## Ni4GaAl2(001) (I4/mmm), no spin
DFT (r2SCAN) results
work function: 4.17 eV

## spinel CdIn2Se4
G0W0@r²SCAN (with r²SCAN's spin-orbit coupling added) results
calculated lowest direct energy gap at the G0W0 level including spin–orbit interaction: 1.18 eV
calculated difference between the direct and fundamental band gaps (G0W0+SOC): 0.09 eV

## Pb0.5Sr0.5ZrO3/BiLuO3 heterostructure, (001) orientation, at the in-plane lattice constant of BiLuO3
a dielectric-dependent hybrid + spin-orbit coupling results
remark: this method failed a lab check: barrier for electrons
conduction band lineup (BiLuO3 measured from Pb0.5Sr0.5ZrO3): -0.745 eV

## BaMgRhIn3 (Pmma), neutral Ba vacancy, Ba-rich
DFT (r2SCAN) results
E_f (unrelaxed): 3.10 eV
Δμ_tot: 0.0 Bohr magnetons

## Ti2AuIn (P4/mmm)
DFT (r2SCAN) results
density of states at the Fermi level: 0.55 per eV per atom

## Sc3HfZr2N6 (C2/m)
DFT (r2SCAN) results
ħω_p: 6.22 eV
rms electron group velocity at EF: 8.61 ×10⁵ m/s
ρλ: 11.2 ×10⁻¹⁶ Ω m²
plasma frequency along the direction where it is lowest: 6.19 eV
max. plasma freq.: 6.25 eV
product of resistivity and electron mean free path along the most favourable axis: 11.0 ×10⁻¹⁶ Ω m²

## Y3Ga7Al2 (Cmmm)
DFT (r2SCAN) results
small-sphere absorption in water over the 400–700 nm range: 11 μm²/μm³
small-sphere absorption in water over the 700–1350 nm range: 4.1 μm²/μm³

## Sr3ScRhO6 (R-3c)
DFT (r2SCAN) results
magnitude of the O quadrupole coupling constant: 4.48 MHz
position of the highest-frequency peak in the oxygen NQR spectrum: 1.34 MHz